* monoclinic HfO2 (space group P21/c), S on O's site next to Ta on Hf's site: PBE0 (remark: some electrons of S_O–Ta_Hf(-2) may be the host's own; a level of S_O–Ta_Hf may be missing) transition level above valence band (-1/-2) 6.02 eV
* monoclinic Ga₂O₃, nitrogen-titanium pair (N_O–Ti_Ga): PBE0 (remark: at or just beyond a band edge in HSE06) transition level above valence band (0/-1) 4.59 eV, transition level below conduction band (0/-1) 0.32 eV
* 3R-WS2 (space group R3m), V on W's site: r2SCAN+rVV10 with HSE06 band edges transition level above valence band (0/-1) 0.09 eV, transition level below conduction band (0/-1) 1.51 eV
* Ba₂GeO₄ (space group P2₁/c, No. 14), nitrogen-for-oxygen substitution (N_O), crystallographic site 4e, x/a = 0.23, y/b = 0.18, z/c = 0.93: r2SCAN with HSE06 band edges transition level above valence band (+3/+2) 1.10 eV, transition level below conduction band (+3/+2) 4.72 eV, transition level above valence band (0/-1) 2.55 eV, transition level below conduction band (0/-1) 3.28 eV